Within r2SCAN+rVV10, Cs3Hg2F7 (I4/mmm) is found to have an energy of formation of -2.37 eV per atom.
Within HSE06, Ca3Zr2Ta2O12 (R3, rhombohedral) is found to have an energy of formation of -3.27 eV per atom.
NiPdGe (P-62m) was studied in r2SCAN, where its energy of formation equals -0.40 eV per atom.
Within PBE, NaBiO2 (C2/c, monoclinic) is found to have an energy of formation of -1.35 eV per atom.